Calculated properties

We ran r²SCAN on La2O2(SeO4) (C2/c) and found that its phonon cutoff frequency is 916 cm-1, its maximum ω_LO(Γ) is 915 cm-1, its average phonon frequency is 343 cm-1, its θ_D (from mean phonon frequency) is 657 K, its width of the widest forbidden frequency range between phonon bands is 316 cm-1 and its ZPE is 63.7 meV/atom.